Reported measurements

composition	unit cell volume (measured) [Å³]
Li2HfN2 (hexagonal, P-3m1, 5 atoms per cell)	50.01